Computed values

AlNaSi (P4/nmm), at 2 GPa / PET-OMAD-S (machine-learned potential) / absolute entropy at 298.15 K: 81.24 J/(mol K)
wurtzite BeO (P6_3mc) / DFT (PBE) / absolute entropy at 298.15 K: 14.428 J/(mol K); vs measured: standard entropy 13.8 J/(mol K) (298 K)
ZnGeN2 (R-3m) / DFT-LDA / absolute entropy at 298.15 K: 78.36 J/(mol K)
YScGaN3 (P3m1) / DFT (PBEsol) / absolute entropy at 298.15 K: 119.28 J/(mol K) / one-third of the trace of the high-frequency dielectric tensor: 9.815 / mean long-wavelength refractive index: 3.133
GaAlScN3 (P3m1) / PET-OMAD-S (machine-learned potential) / absolute entropy at 298.15 K: 94.80 J/(mol K)
wurtzite InN (P63mc), at 1.5 GPa / DFT (PBEsol) / absolute entropy at 298.15 K: 45.68 J/(mol K); vs measured: InN (hexagonal, P63mc) at ambient pressure: standard entropy 43.5 J/(mol K) (298 K)
Sc2AlN3 (I4/mmm) / DFT (PBEsol) / absolute entropy at 298.15 K: 92.76 J/(mol K)
Ga2NP (P-4m2) / DFT (PBEsol) / absolute entropy at 298.15 K: 89.96 J/(mol K)
GeSi3 (P3m1) / DFT (PBEsol) / absolute entropy at 298.15 K: 91.20 J/(mol K)
omega-Ti / PET-OMAD-S (machine-learned potential) / absolute entropy at 298.15 K: 30.16 J/(mol K); vs measured: Ti (α, P63/mmc): standard entropy 30.63 J/(mol K) (298 K)
ZnHgTe2 (P3m1) / DFT (PBEsol) / absolute entropy at 298.15 K: 190.48 J/(mol K)
TiVC2 (P4/mmm) / DFT (PBEsol) / absolute entropy at 298.15 K: 53.28 J/(mol K)
TaMo2 (I4/mmm) / DFT (PBEsol) / absolute entropy at 298.15 K: 89.31 J/(mol K)
SrCu2Se2 (I4/mmm) / DFT (PBEsol) / absolute entropy at 298.15 K: 213.80 J/(mol K)
AlIn3P4 (P3m1) / PET-OMAD-S (machine-learned potential) / absolute entropy at 298.15 K: 239.36 J/(mol K)
YNaS2 (R-3m), at 1 GPa / DFT (PBEsol) / absolute entropy at 298.15 K: 118.44 J/(mol K)